{"compound": "2H delafossite YCuO₂", "system": "(0001) in-plane biaxial strain of -4.5%", "method": "DFT (r2SCAN)", "computed lowest direct bandgap [eV]": 3.002}
{"compound": "AlAsSiS", "space_group": "P3m1, No. 156", "method": "r²SCAN+D3(BJ)", "computed lowest direct bandgap [eV]": 2.394}
{"compound": "ordered FrNa₀.₅Li₀.₅Se", "space_group": "P-4m2, No. 115", "system": "uniaxial ε_[100] = +3%, ε⊥ = 0", "method": "DFT-PBEsol", "computed lowest direct bandgap [eV]": 1.795}
{"compound": "ordered Hg₀.₂Mg₀.₈Se₀.₄Te₀.₆", "space_group": "R3m, No. 160", "method": "hybrid DFT (HSE06)", "computed lowest direct bandgap [eV]": 1.564, "mh* (harmonic average over directions) [m₀]": 0.299}
{"compound": "Ag₃TaSSe₃", "space_group": "R3m, No. 160", "system": "(11-20) in-plane biaxial strain of +1%", "method": "hybrid DFT (HSE06)", "computed lowest direct bandgap [eV]": 3.058, "mh* (harmonic average over directions) [m₀]": 0.708, "ΔE vs. the undeformed cell [meV per atom]": 0.615, "average in-plane stress (tensile positive) [GPa]": 0.345}
{"compound": "CaAg₂Se₂", "space_group": "P-3m1, No. 164", "method": "HSEsol", "computed lowest direct bandgap [eV]": 1.441, "mh* (harmonic average over directions) [m₀]": 0.311}
{"compound": "ScBiO₃", "space_group": "C2/m, No. 12", "method": "DFT-PBEsol", "computed lowest direct bandgap [eV]": 2.773}
{"compound": "ordered Mo₀.₅W₀.₅S₁.₂₅Te₀.₇₅", "space_group": "P3m1, No. 156", "method": "HSE06+D3(BJ)", "computed lowest direct bandgap [eV]": 1.131, "mh* (harmonic average over directions) [m₀]": 0.751}
{"compound": "Zn₂AsBr", "space_group": "I-42d, No. 122", "system": "constrained to the Zn₂PBr lattice", "method": "optPBE-vdW", "computed lowest direct bandgap [eV]": 1.222}
{"compound": "Sb₂Se₂Te", "space_group": "R3m, No. 160", "method": "DFT (LDA)", "computed lowest direct bandgap [eV]": 0.456}
{"compound": "Pt4S3Se5", "space_group": "Pm", "system": "sheet, 1 layer", "method": "HSE06+D3", "computed lowest direct bandgap [eV]": 2.104}
{"compound": "PbMgLa₂O₅", "space_group": "Immm, No. 71", "method": "DFT (r2SCAN)", "computed lowest direct bandgap [eV]": 2.416}
{"compound": "SrGa₂As₂", "space_group": "P6₃/mmc, No. 194", "method": "GW (G0W0 from HSE06)", "computed lowest direct bandgap [eV]": 0.637}
{"compound": "ordered Hg₀.₇₅Zn₀.₂₅S₀.₂₅Te₀.₇₅", "space_group": "R3m, No. 160", "method": "hybrid DFT (HSE06)", "computed lowest direct bandgap [eV]": 0.501, "mh* (harmonic average over directions) [m₀]": 0.218}
{"compound": "ordered In₀.₈Al₀.₂Sb₀.₈As₀.₂", "space_group": "Imm2, No. 44", "method": "hybrid DFT (HSE06)", "computed lowest direct bandgap [eV]": 0.472, "mh* (harmonic average over directions) [m₀]": 0.077}
{"compound": "HfMoS₄", "space_group": "Pm, No. 6", "method": "HISS+SOC", "remark": "doubtful", "computed lowest direct bandgap [eV]": 0.574}